Computed values

r²SCAN+rVV10 gives monolayer WSSe (Se side down) on AuIn2(111) a Wad (unrelaxed) of 0.410 J/m², an interface distance d of 2.968 angstrom, a contact work function of 4.210 eV and a change in vacuum level upon adsorption of the 2D material of 0.644 eV.

r²SCAN+rVV10 gives monolayer ZrNCl contacted by RuO2(110) a Wad (unrelaxed) of 0.310 J/m², an interface distance d of 2.41 angstrom, a contact work function of 5.49 eV and a change in vacuum level upon adsorption of the 2D material of -0.0982 eV.

r²SCAN+rVV10 gives monolayer MoSSe (Se side down) on In(101) a Wad (unrelaxed) of 0.434 J/m², an interface distance d of 3.229 angstrom, a contact work function of 3.883 eV and a change in vacuum level upon adsorption of the 2D material of 1.035 eV.

r²SCAN+rVV10 gives monolayer phosphorene contacted by VN(100) a Wad (unrelaxed) of 0.823 J/m², an interface distance d of 2.863 angstrom, a contact work function of 3.804 eV and a change in vacuum level upon adsorption of the 2D material of 0.517 eV.

r²SCAN+rVV10 predicts that monolayer InSe on V(110) (remark: the sheet didn't stay whole) has a Wad (unrelaxed) of 4.476 J/m², an interface distance d of 1.90 angstrom, a contact work function of 4.973 eV and a change in vacuum level upon adsorption of the 2D material of 0.088 eV.

r²SCAN+rVV10 gives monolayer HfSe2 contacted by Pb(111) a Wad (unrelaxed) of 0.450 J/m², an interface distance d of 3.22 angstrom, a contact work function of 3.86 eV and a change in vacuum level upon adsorption of the 2D material of 1.04 eV.

r²SCAN+rVV10 predicts that monolayer α-In2Se3 (octahedral In down) contacted by Sb(01-12) has a Wad (unrelaxed) of 0.357 J/m², an interface distance d of 3.342 angstrom, a contact work function of 4.293 eV and a change in vacuum level upon adsorption of the 2D material of -0.463 eV.

r²SCAN+rVV10 gives monolayer PtTe2 on 1T-TaSe2 a Wad (unrelaxed) of 0.329 J/m², an interface distance d of 3.338 angstrom and a contact work function of 4.828 eV.

r²SCAN+rVV10 gives monolayer GaSe contacted by Cr(100) (remark: the sheet didn't stay whole) a Wad (unrelaxed) of 4.493 J/m², an interface distance d of 1.802 angstrom, a contact work function of 4.141 eV and a change in vacuum level upon adsorption of the 2D material of 0.859 eV.

r²SCAN+rVV10 predicts that monolayer MoSe2 contacted by Ti(10-10) (remark: the sheet didn't stay whole) has a Wad (unrelaxed) of 2.56 J/m², an interface distance d of 1.85 angstrom, a contact work function of 3.97 eV and a change in vacuum level upon adsorption of the 2D material of 0.676 eV.

r²SCAN+rVV10 predicts that monolayer PtSe2 contacted by Ti2CCl2 has a Wad (unrelaxed) of 0.241 J/m², an interface distance d of 3.44 angstrom, a contact work function of 4.64 eV and a change in vacuum level upon adsorption of the 2D material of 0.126 eV.

r²SCAN+rVV10 gives monolayer antimonene contacted by NiAl(110) a Wad (unrelaxed) of 1.14 J/m², an interface distance d of 2.42 angstrom, a contact work function of 4.89 eV and a change in vacuum level upon adsorption of the 2D material of -0.665 eV.